Q: What does HSE06+SOC give for TiSb2 (I4/mcm)?
A: The intrinsic carrier concentration n_i at T = 300 K is 4.2e+20 cm^-3, the intrinsic carrier concentration n_i at T = 600 K is 4.9e+20 cm^-3 and the intrinsic carrier concentration n_i at T = 900 K is 6.2e+20 cm^-3.

Task: estimate the r²SCAN+SOC result for Sr5CaTe6 (C2/m).
Answer: intrinsic carrier concentration n_i at T = 900 K 9e+14 cm^-3

Q: What does r²SCAN+SOC give for ZrTe3 (P21/m) (remark: The undoped crystal's own electrons and holes change the coefficient by 10 μV/K or more up to 10²¹ per cm³ at 300 K, up to 10²¹ at 600 K and up to 10²¹ at 900 K, and the second set's often at heavier doping and lower temperature too. Those values, of which some even have their sign reversed, hang on the overlap, and on giving electrons and holes the same relaxation time. r2SCAN can close a real gap. HSE06 gives these bands no gap)?
A: The intrinsic carrier concentration n_i at T = 300 K is 1.1e+21 cm^-3, the intrinsic carrier concentration n_i at T = 600 K is 1.2e+21 cm^-3 and the intrinsic carrier concentration n_i at T = 900 K is 1.2e+21 cm^-3.

Task: estimate the HSE06+SOC result for alpha-AuSe.
Answer: intrinsic carrier concentration n_i at T = 300 K 1.9e+20 cm^-3, intrinsic carrier concentration n_i at T = 600 K 2e+20 cm^-3 and intrinsic carrier concentration n_i at T = 900 K 2.3e+20 cm^-3